Calculated properties

Calculations on the (011) surface of YPtCu in Imm2 (sites: 1) with RPA, on RPBE's structures yield a RPA adsorption energy of O of -1.57 eV, an E$_{ads}$^RPA(OH) of -1.50 eV and a ΔE_O* − ΔE_OH* at the RPA level of -0.07 eV.